Simulation summary

Q: What does DFT (r2SCAN) give for the (201) surface of Na2Ba2B10O17(OH)2 [C2] (ending in half a plane of Na2O2 over B)?
A: The avg. surface energy γ_s is 0.67 J/m^2, the height of occupied surface states above the valence-band maximum (VBM) is 0.29 eV and the isotropic part of the mean tensile surface stress is -0.2 N/m.

Q: What does DFT (r2SCAN) give for a (101)-oriented surface of CuP2Sm [I4/mmm, tetragonal] (outermost layer P, subsurface P and Cu and, on the other side, outermost layer P, subsurface Cu)?
A: The avg. surface energy γ_s is 1.25 J/m^2 and the isotropic part of the mean tensile surface stress is 0.8 N/m.

Task: estimate the r²SCAN+rVV10 result for a (001)-oriented surface of Bi3In3Sr2 [Pmmm, orthorhombic] (outermost layer 2 Bi, subsurface Sr and, on the other side, outermost layer Sr, subsurface In).
Answer: avg. surface energy γ_s 0.69 J/m^2 and isotropic part of the mean tensile surface stress 1.3 N/m